Calculated properties

FeLaSi2 (space group No. 62)
functional: DFT (r2SCAN)
distance to the convex hull: 35 meV atom⁻¹
E_coh per atom: 5.03 eV per atom
DOS at E_F: 0.48 per eV per atom
bare linear specific-heat coefficient γ_b: 4.52 mJ/(mol K²)
ρ: 5.57 g/cm³

Ga2AuPdLa (space group No. 129)
functional: DFT (r2SCAN)
distance to the convex hull: 0.0 meV atom⁻¹
E_coh per atom: 4.25 eV per atom
DOS at E_F: 0.52 per eV per atom
bare linear specific-heat coefficient γ_b: 6.10 mJ/(mol K²)
ρ: 9.55 g/cm³
formation energy per atom including spin-orbit coupling: -0.839 eV per atom

AlTi4N3 (space group P63/mmc)
functional: r2SCAN, quasi-harmonic to first order, at constant pressure, with the electrons' part, if any
r2SCAN isobaric heat capacity at 300 K: 152.8 J/(mol K)
measured: heat capacity = 150 J/(mol K) (ceramic, 298 K)

Ga4V3Ta (space group No. 8)
functional: PBEsol+DMFT
Sommerfeld parameter γ: 10.592 mJ/(mol K²)